Computed values

Crystal  Symmetry  Method  Unit cell volume [Å³]  Number of formula units Z
orthorhombic RaSiSr  Pnma, no. 62  LAK  461.8  4
Cd2Zn2STe3  Pm  Stillinger-Weber (force field)  227.8  1